Calculations on Fr2SnPo3 (C2/m) with r²SCAN+rVV10 yield a heat of formation of -0.68 eV per atom.

With r²SCAN+U, we obtain for CaFe3Ti4O12 (Im-3) a heat of formation of -2.78 eV per atom.

With PBEsol, we obtain for MgZnSe2 (I-42d) a heat of formation of -0.93 eV per atom.

With r2SCAN, we obtain for GdCuO3 (R-3c) a heat of formation of -2.20 eV per atom.